At the DFT-PBEsol level, Co2PtNi [Pmma, no. 51] shows a magnetic moment of 4.30 μB per formula unit.
At the DFT-r2SCAN level, Os2TaAl [Fm-3m, no. 225] shows a total magnetic moment of 0.00 μB/formula unit.
According to PBE0, pyrite-type manganese ditelluride (remark: in its own antiferromagnetic order) has a net moment per formula unit of 0.00 μB.
According to DFT-r2SCAN, TlIn6O9F3 [P1, no. 1] has a net magnetic moment of 0.00 μB/formula unit.
According to optB86b-vdW+SOC, MnCoTiSi2 [I-4m2, no. 119] (remark: another spin order may be lower) has a net moment of 2.48 μB per formula unit.
At the r2SCAN+U level, iron(II) perrhenate [P-1, no. 2] (remark: the magnetic order is undecided) shows a total magnetic moment of 0.57 μB/formula unit.
According to DFT-r2SCAN, MnTi7O16 [P2/m, no. 10] has a net magnetic moment per formula unit of 0.00 μB.
According to DFT-HSE06, LiDySe2 [R-3m, no. 166] (remark: other calculations of this phase find no net moment) has a net moment of 5.0 μB per formula unit.
At the r2SCAN+rVV10 level, Lu2Ir2Bi [I4/mmm, no. 139] shows a total spin moment per formula unit of 0.00 μB.
At the r2SCAN+D3(BJ) level, CrTe2I [C2/m, no. 12] (remark: other calculations of this phase find no net moment) shows a total magnetic moment of 3.0 μB per formula unit.
According to r2SCAN+rVV10, Ca2ThNpAs4 [P2/m, no. 10] has a net moment of 0.00 μB/formula unit.
At the DFT-r2SCAN level, Ac3Pd4 [R-3, no. 148] shows a net moment of 0.00 μB/formula unit.
According to r2SCAN+rVV10, orthorhombic copper zinc silicon selenide has a total magnetic moment of 0.00 μB/formula unit.
According to r2SCAN+D4, CdI2-type titanium ditelluride has a net moment per formula unit of 0.00 μB.
According to DFT-PBE, Co9Zn2In [I4mm, no. 107] (remark: another spin order may be lower) has a magnetic moment per formula unit of 13.04 μB.
At the DFT-r2SCAN level, FePd6 [C2/m, no. 12] shows a magnetic moment of 5.41 μB per formula unit.
According to r2SCAN+U, NiRe2O8 [P-3m1] (remark: the magnetic order is undecided) has a magnetic moment per formula unit of 2.00 μB.
According to r2SCAN+D3(BJ), GeCu2O4 [C2/c] has a net moment of 0.00 μB per formula unit.
At the r2SCAN+rVV10 level, Tl2ZnSiSe4 [I-42m, no. 121] shows a magnetic moment per formula unit of 0.00 μB.
According to DFT-r2SCAN, Hf3Nb7Cu4 [P4/mmm, no. 123] has a total magnetic moment of 0.31 μB/formula unit.
According to DFT-r2SCAN, Nb3Pd8In7 [P4/mmm, no. 123] has a total magnetic moment of 0.00 μB per formula unit.
According to r2SCAN+rVV10, K3AsSe3 [P213] has a total spin moment per formula unit of 0.00 μB.
According to r2SCAN+rVV10, AlSiS3 [P-31m, no. 162] has a total magnetic moment per formula unit of 0.00 μB.
At the DFT-PBEsol level, BaSrCo4O8 [P-3] shows a magnetic moment of 0.00 μB/formula unit.